Computed values

According to rev-vdW-DF2, ZnAl2Se4 (space group R3m) has a unit cell volume (hexagonal axes) of 486.0 Å³ and a number of formula units Z of 3.

According to DFT-LDA, KNO3 (space group R32) has a unit cell volume (hexagonal axes) of 234.7 Å³ and a number of atoms in the cell of 15.

According to r²SCAN, PtCa2N2 (space group Immm) has a unit cell volume of 149.6 Å³ and a number of atoms in the cell of 10.

According to HSE, Sn5Si3 (space group Cm) has a unit cell volume of 463.2 Å³, a number of formula units Z of 2 and a volume per atom of 28.95 Å³.

According to EAM (force field), L1₀-ordered AgAu has a unit cell volume of 33.50 Å³ and a number of formula units Z of 1.

At the GGA-PBEsol level, antifluorite disodium telluride shows a unit cell volume of 381.6 Å³ and a number of atoms in the cell of 12.

At the r²SCAN+rVV10 level, ZnCu2Pt (space group P4/mmm) shows a unit cell volume of 50.84 Å³ and a number of formula units Z of 1.

At the GGA-PBEsol level, In3ZnBa (space group I-4m2) shows a unit cell volume of 270.2 Å³, a number of atoms in the cell of 10 and a volume per atom of 27.02 Å³.

At the GGA-PBEsol level, CoIrV2 (space group R-3m) (remark: not the ground state) shows a unit cell volume (hexagonal axes, Z = 3) of 152.8 Å³.

According to r²SCAN+rVV10, Tl2HfSnTe4 (space group P2/m) has a unit cell volume of 259.8 Å³ and a number of atoms in the cell of 8.

At the MS2 level, TiZr2TaN4 (space group Pmm2) shows a unit cell volume (8 atoms) of 87.67 Å³.

At the r²SCAN+rVV10 level, spinel CdY2S4 (space group Fd-3m) shows a unit cell volume (56 atoms) of 1407 Å³ and a volume per atom of 25.13 Å³.

According to PET-OMat-S (machine-learned potential), magnesium silicon nitride (MgSiN2) (space group R3m) has a unit cell volume (hexagonal axes, Z = 3) of 132.9 Å³.

At the GGA-PBEsol level, PbZr2Ba3O9 (space group P-3m1) shows a unit cell volume (15 atoms) of 223.8 Å³ and a volume per atom of 14.92 Å³.

At the r²SCAN level, Ra2IrO5 (space group P4/mmm) shows a unit cell volume of 144.6 Å³ and a number of atoms in the cell of 8.

According to MS1, BiAg3S4 (space group I-42m) has a unit cell volume (16 atoms) of 402.0 Å³.

At the r²SCAN+U level, RhVF6 (space group R-3) shows a unit cell volume (hexagonal axes, 24 atoms) of 288.0 Å³.

At the r²SCAN level, Rh9Cu6NaO18 (space group C2/m) shows a unit cell volume of 822.8 Å³, a number of atoms in the cell of 68 and a volume per atom of 12.10 Å³.

At the r²SCAN level, palladous sulfate (PdSO4) (space group C2/c) shows a unit cell volume (24 atoms) of 340.8 Å³.

According to r²SCAN, Al5Cu3Ru2 (space group C2/m) has a unit cell volume (20 atoms) of 279.4 Å³ and a volume per atom of 13.97 Å³.

At the r²SCAN level, manganese(II) metavanadate (MnV2O6) (space group C2) shows a unit cell volume of 411.7 Å³, a number of formula units Z of 2 and a volume per atom of 22.87 Å³.

According to BEEF-vdW, RhAlMo2 (space group P4/mmm) has a unit cell volume of 60.37 Å³ and a number of formula units Z of 1.

According to DFT-LDA, NiMnP (space group Pnma) has a unit cell volume of 126.3 Å³ and a number of atoms in the cell of 12.

At the r²SCAN level, CuFe2Ti3 (space group P4/mmm) shows a unit cell volume of 82.08 Å³ and a number of formula units Z of 1.